formula & symmetry & theory & cell volume V [Å³] & number of atoms in the cell \\
\hline
PtSi$_3$P$_2$ & P1 & r2SCAN meta-GGA & 205.6 & 12 \\